With MS0, we obtain for AgBr3 (R-3m) a mean atomic volume of 32 Å³/atom. With DFT-HSE06, we obtain for P in place of Si at the interface of HfSi2(010) on Si(001) (1.69×10¹⁴ per cm²) (remark: an idealized interface; the same calculation in r2SCAN failed its lab check) a change in n-type Schottky barrier height (doped − undoped) of -0.07 eV. With DFT-r2SCAN, we obtain for Ba2Ca3Pd2 (C2/m) a B0 of 20 GPa. Calculations on Y2SiTe (R-3m) (temperature: 300, mass of: Te, mass: 32.0) with Boltzmann equation in r²SCAN, with Te's mass set to 32 (remark: without scattering by electrons; metallic, and in good metals electrons carry most of the heat; the lattice part leaves out scattering by electrons, so may be too high) yield a directionally averaged κL at 300 K from the r2SCAN phonon BTE with one element's mass altered of 13.83 W m⁻¹ K⁻¹, a lattice thermal conductivity along the most conductive direction at 300 K (BTE, r2SCAN, atomic mass of one element changed) of 15.12 W m⁻¹ K⁻¹, a r2SCAN BTE phonon thermal conductivity κph in the direction of poorest heat conduction at 300 K, with one element assigned a different mass of 11.26 W m⁻¹ K⁻¹, a lattice thermal conductivity anisotropy κ_max/κ_min at 300 K with one element's mass changed (BTE, r2SCAN) of 1.34, a κ_lat (avg., isotopically pure, 300 K, r2SCAN-BTE, mass of one element modified) of 13.95 W m⁻¹ K⁻¹ and a κph,a (300 K, r2SCAN BTE, modified mass for one atomic species) of 15.12 W m⁻¹ K⁻¹. Calculations on Ti11.7Zr2Te19.7O66.7 glass with r²SCAN+rVV10 (remark: a learned potential made the glass) yield a material density of 4.99 g/cm³. Calculations on AgSbH4F2 (I4/mmm) with DFT-PBEsol (remark: doubtful: the cell and its end members may not have kept one structure) yield an enthalpy of mixing ΔH_mix from the Fm-3m end members AgSbF6 and AgSbH6 of 2.046 meV/atom. With r²SCAN+rVV10, we obtain for PbBiS2Br (P21/m) an E_f of -0.6 eV atom⁻¹. Calculations on Cl replacing S in orthorhombic GeS2 (Fdd2) (16b site (0.09, 0.27, 0.41)) with DFT-HSE06 yield a (0/+) donor level above the valence band of 1.97 eV, a (0/+) donor level below the conduction band of 1.55 eV, a (−/0) acceptor level above the valence band of 2.27 eV and a (−/0) acceptor level below the conduction band of 1.26 eV.